First-principles data

r2SCAN+rVV10 gives the (01-14) facet of WBSe3 [P3m1] (remark: may be polar) a surface energy per unit area of 1.19 J m⁻².
r2SCAN+rVV10 predicts that the (110) facet of SbTeS3 [P2_1/m] (remark: perhaps lowered by a distortion) has a surface energy per unit area of 0.11 J m⁻².
DFT-r2SCAN predicts that the (105) facet of HoFe2B2 (holmium iron boride) [I4/mmm] has a surface energy per unit area of 2.25 J m⁻².
DFT-r2SCAN gives the (010) surface of Mn3Ga4 [C2/m] a surface energy per unit area of 1.16 J m⁻².